compound  space group  theory  result
Hf2TiN3  I4/mmm  SevenNet-0 (machine-learned potential)  unit cell volume (Z = 2) 133.2 Å³
BaCa3O12  C2  SevenNet-l3i5 (machine-learned potential)  unit cell volume 453.8 Å³; number of formula units Z 2; volume per atom 14.18 Å³